Computed values

Ga2RuO6 (No. 33); HSE06; net magnetic moment: 0.00 μB per formula unit
Ir2Si3S3 (No. 148); r²SCAN; net magnetic moment: 0.00 μB per formula unit
TiCoGe (P-62m); r²SCAN (remark: doubtful: the cells may be in different spin or electronic states, so their differences needn't come from the stated change; other calculations of this phase find no net moment); net magnetic moment: 0.54 μB per formula unit
lithium cobalt arsenate (LiCoAsO4) (No. 5); r2SCAN+U (remark: the magnetic order is undecided); net magnetic moment: 0.75 μB per formula unit
Sc2CoIn (No. 123); PBEsol (remark: the magnetic order is undecided); net magnetic moment: 0.50 μB per formula unit
Sr2GaSbO6 (No. 11); r²SCAN; net magnetic moment: 0.00 μB per formula unit
barium zirconium borate (BaZr(BO3)2) (No. 166); HSE06; net magnetic moment: 0.00 μB per formula unit
Ag2ScSbO5 (No. 143); r2SCAN+rVV10; net magnetic moment: 0.02 μB per formula unit
CaBi2O5 (No. 61); r²SCAN; net magnetic moment: 0.00 μB per formula unit
Fe3RhSi4 (No. 146); HSE06; net magnetic moment: 4.91 μB per formula unit
LiFeGeO4 (No. 20); r2SCAN+U; net magnetic moment: 0.00 μB per formula unit
TiNbCo5Ni (Pmm2); r²SCAN (remark: doubtful; another spin order may be lower); net magnetic moment: 3.56 μB per formula unit
GaAlN2 (No. 156); r²SCAN; net magnetic moment: 0.00 μB per formula unit
MgTcO3 (R3c); r²SCAN; net magnetic moment: 0.00 μB per formula unit
Li5Mg3MoO8F (No. 157); r²SCAN; net magnetic moment: 0.00 μB per formula unit
Mn2Sb3O6Cl (P2/c); r2SCAN+U+rVV10; net magnetic moment: 0.00 μB per formula unit